NiScIO6 [P-31c, trigonal]
functional: r²SCAN
m_e*: 2.20 m_e

2H-WSe2 [P63/mmc], Fe on W's site
functional: r2SCAN+rVV10 with HSE06 band edges
donor level (+/0) above E_v: 0.32 eV
donor level (+/0) below E_c: 1.18 eV
acceptor level (0/-) above E_v: 0.81 eV
acceptor level (0/-) below E_c: 0.69 eV
double acceptor level (-/2-) above E_v: 1.19 eV
double acceptor level (-/2-) below E_c: 0.31 eV

Mg16Al12Si [Cm, monoclinic]
functional: r²SCAN
⟨q_Bader⟩(Mg): 1.39 e
⟨q_Bader⟩(Al): -1.65 e
⟨q_Bader⟩(Si): -2.48 e

SrPd5Sn2 [Immm, orthorhombic]
functional: r²SCAN
intraband plasma frequency: 3.98 eV
square root of the mean-square Fermi velocity: 5.12 ×10⁵ m/s
ρ·λ: 17.6 ×10⁻¹⁶ Ω m²
plasma frequency along the direction where it is lowest: 3.08 eV
ħω_p (max): 4.90 eV
ρλ along the most favorable axis: 12.5 ×10⁻¹⁶ Ω m²

Y3Mg3Au2Ga [P-62m, hexagonal]
functional: r²SCAN
NN Mg–Ga separation: 2.77 Å
NN Mg–Au separation: 2.92 Å
NN Y–Au separation: 3.07 Å

Sc2ZrCo [P4/mmm, tetragonal]
functional: r²SCAN
wavelength of the reflectance dip: 660 nm
reflectance at the dip: 50 %

vanadium monoxide [Pmmn, orthorhombic], at 600 kelvin
functional: r2SCAN+U
phonon thermal conductivity (κ_ph): 27 W m⁻¹ K⁻¹
phonon thermal conductivity of the isotopically pure crystal: 27 W m⁻¹ K⁻¹
polycrystalline lattice thermal conductivity (100 nm grain size): 18 W m⁻¹ K⁻¹
lattice thermal diffusivity: 6.9 mm²/s
volumetric specific heat at constant volume: 3.88 MJ/(m³ K)
heat-capacity-weighted anharmonic phonon linewidth as a percentage of frequency: 1.5

SrLaZnRuO6 [Pc, monoclinic], at 600 kelvin
functional: r²SCAN
frequency at 50% cumulative lattice thermal conductivity: 50 cm⁻¹
frequency at 90% cumulative lattice thermal conductivity: 205 cm⁻¹